r2SCAN's bands fitted to HSE06's (with spin-orbit coupling) run on CsIn₅S₈ (C2/m, monoclinic) finished: band-gap energy of the bands employed, from HSE06 with spin-orbit coupling (SOC) = 2.37 eV
r2SCAN's bands fitted to HSE06's (with spin-orbit coupling) run on AuAsSe (Pca21) finished: band-gap energy of the bands employed, from HSE06 with spin-orbit coupling (SOC) = 0.79 eV
r2SCAN's bands fitted to HSE06's (with spin-orbit coupling) run on Bi2Si3O9 (P63/m) finished: band-gap energy of the bands employed, from HSE06 with spin-orbit coupling (SOC) = 4.79 eV
r2SCAN's bands fitted to HSE06's (with spin-orbit coupling) run on As₂Te₂Se (P2₁/c, monoclinic), temperature: 600, bands: hse06, carriers: electrons, doping: 19 finished: band-gap energy of the bands employed, from HSE06 with spin-orbit coupling (SOC) = 0.96 eV
r2SCAN's bands fitted to HSE06's (with spin-orbit coupling) run on BaSe₂ (C2/c, monoclinic), temperature: 600, bands: hse06, carriers: electrons, doping: 19 finished: band-gap energy of the bands employed, from HSE06 with spin-orbit coupling (SOC) = 1.56 eV
r2SCAN's bands fitted to HSE06's (with spin-orbit coupling) run on Ca₃BN₃ (P4/mmm, tetragonal) finished: band-gap energy of the bands employed, from HSE06 with spin-orbit coupling (SOC) = 1.41 eV
r2SCAN's bands fitted to HSE06's (with spin-orbit coupling) run on HgBeS2 (I-42d) finished: band-gap energy of the bands employed, from HSE06 with spin-orbit coupling (SOC) = 2.49 eV
r2SCAN's bands fitted to HSE06's (with spin-orbit coupling) run on Ca₄SbBr₅ (P2/m, monoclinic) finished: band-gap energy of the bands employed, from HSE06 with spin-orbit coupling (SOC) = 2.05 eV